First-principles data

[r²SCAN] ordered Sr₀.₅Ca₀.₅MgIn (P3̄m1): reflectance (450 nm) = 51 %, reflectance (550 nm) = 53 %, reflectance (633 nm) = 59 %, reflectance (650 nm) = 58 %
[r²SCAN] NiCu₄Zn₄ (I4/mmm): reflectance (450 nm) = 52 %, reflectance (550 nm) = 68 %, reflectance (633 nm) = 73 %, reflectance (650 nm) = 73 %
[r²SCAN] Nb₃V₂W₄ (P3̄m1): reflectance (450 nm) = 58 %, reflectance (550 nm) = 58 %, reflectance (633 nm) = 60 %, reflectance (650 nm) = 60 %
[r²SCAN] Ca₂Rh₄GeAs₃ (P4̄m2): reflectance (450 nm) = 42 %, reflectance (550 nm) = 50 %, reflectance (633 nm) = 60 %, reflectance (650 nm) = 61 %
[r²SCAN] Ru₄PdGa₅ (P4/mmm): reflectance (450 nm) = 44 %, reflectance (550 nm) = 39 %, reflectance (633 nm) = 36 %, reflectance (650 nm) = 37 %
[r²SCAN] AuInSn (Pnma): reflectance (450 nm) = 68 %, reflectance (550 nm) = 77 %, reflectance (633 nm) = 75 %, reflectance (650 nm) = 74 %
[r²SCAN] WRhIr (P2₁/m): reflectance (450 nm) = 62 %, reflectance (550 nm) = 62 %, reflectance (633 nm) = 59 %, reflectance (650 nm) = 59 %
[r²SCAN] BaFeGa3 (Pm-3m): reflectance (450 nm) = 59 %, reflectance (550 nm) = 49 %, reflectance (633 nm) = 57 %, reflectance (650 nm) = 57 %
[r²SCAN] LaPdCu₄ (F4̄3m): reflectance (450 nm) = 50 %, reflectance (550 nm) = 55 %, reflectance (633 nm) = 50 %, reflectance (650 nm) = 48 %
[r²SCAN] Ca2Ir4ZnP3 (P-4m2): reflectance (450 nm) = 48 %, reflectance (550 nm) = 54 %, reflectance (633 nm) = 54 %, reflectance (650 nm) = 54 %
[r²SCAN] BaAuAl₂ (R3̄m): reflectance (450 nm) = 39 %, reflectance (550 nm) = 35 %, reflectance (633 nm) = 41 %, reflectance (650 nm) = 41 %
[r²SCAN] RhPd₂Al₄ (Cmmm): reflectance (450 nm) = 40 %, reflectance (550 nm) = 58 %, reflectance (633 nm) = 62 %, reflectance (650 nm) = 63 %
[r2SCAN+rVV10] Ba₃Cu₂Zn₂As₄ (P3̄m1): reflectance (450 nm) = 36 %, reflectance (550 nm) = 42 %, reflectance (633 nm) = 44 %, reflectance (650 nm) = 44 %
[r²SCAN] PtSi₂ (Cmce): reflectance (450 nm) = 44 %, reflectance (550 nm) = 43 %, reflectance (633 nm) = 44 %, reflectance (650 nm) = 44 %
[r²SCAN] Zr₆In₂H (Fm3̄m): reflectance (450 nm) = 47 %, reflectance (550 nm) = 54 %, reflectance (633 nm) = 53 %, reflectance (650 nm) = 53 %
[r²SCAN] RhPt₂Cu (Cmmm): reflectance (450 nm) = 68 %, reflectance (550 nm) = 74 %, reflectance (633 nm) = 77 %, reflectance (650 nm) = 77 %
[r²SCAN] La2Pt4In3Sn (P-4m2): reflectance (450 nm) = 39 %, reflectance (550 nm) = 53 %, reflectance (633 nm) = 58 %, reflectance (650 nm) = 59 %
[r²SCAN] Yb₂PtGe₆ (Amm2): reflectance (450 nm) = 51 %, reflectance (550 nm) = 56 %, reflectance (633 nm) = 60 %, reflectance (650 nm) = 60 %
[r²SCAN] Sc₄Ru₂PdCu (R3̄m): reflectance (450 nm) = 43 %, reflectance (550 nm) = 43 %, reflectance (633 nm) = 54 %, reflectance (650 nm) = 56 %
[r²SCAN] YPt₂In (P2₁/m): reflectance (450 nm) = 54 %, reflectance (550 nm) = 57 %, reflectance (633 nm) = 57 %, reflectance (650 nm) = 57 %
[r²SCAN] Nb₂Au₂Al (Cmmm): reflectance (450 nm) = 51 %, reflectance (550 nm) = 56 %, reflectance (633 nm) = 52 %, reflectance (650 nm) = 53 %
[r²SCAN] HfNiPd (Amm2): reflectance (450 nm) = 47 %, reflectance (550 nm) = 49 %, reflectance (633 nm) = 49 %, reflectance (650 nm) = 49 %
[r²SCAN] Hf3Sn (Pm-3m): reflectance (450 nm) = 50 %, reflectance (550 nm) = 47 %, reflectance (633 nm) = 63 %, reflectance (650 nm) = 64 %
[r²SCAN] CaPd₂Ag₃ (P6/mmm): reflectance (450 nm) = 40 %, reflectance (550 nm) = 50 %, reflectance (633 nm) = 56 %, reflectance (650 nm) = 57 %